DFT results

compound & space group & method & result \\
\hline
rhombohedral Th$_3$AsN$_3$ & R-3 & r2SCAN shifted to the HSE06 gap & refractive index at 589 nm (across c) 3.02; refractive index at 589 nm (along c) 3.20 \\
rhombohedral ordered Cs$_{0.5}$Na$_{0.5}$HgBr$_3$ & R-3 & r2SCAN+rVV10 shifted to the HSE06 gap & refractive index at 589 nm (across c) 1.92; refractive index at 589 nm (along c) 1.89 \\
Dy2S2ICl & Pmm2 & r2SCAN+rVV10 shifted to the HSE06 gap & refractive index at 589 nm (along a) 2.28; refractive index at 589 nm (along b) 2.29; refractive index at 589 nm (along c) 2.18 \\
orthorhombic (O$_2$)Bi$_2$F$_6$ & Cmce & r2SCAN+rVV10 shifted to the HSE06 gap & refractive index at 589 nm (along a) 1.72; refractive index at 589 nm (along b) 1.67; refractive index at 589 nm (along c) 1.77 \\